Simulation summary

formula; space group; case; functional; remark; (+2/+1) level relative to the valence band maximum [eV]; (+2/+1) level's depth below the conduction band minimum [eV]; (+1/0) level relative to the valence band maximum [eV]; (+1/0) level's depth below the conduction band minimum [eV]; (0/-1) level relative to the valence band maximum [eV]; (0/-1) level's depth below the conduction band minimum [eV]
GaAl2N3; No. 8; N_Al, at (0.67, 0, 0.33), Wyckoff 2a; r2SCAN with HSE06 band edges; further charges may be stable; 0.98; 3.71; 2.30; 2.38; 2.62; 2.06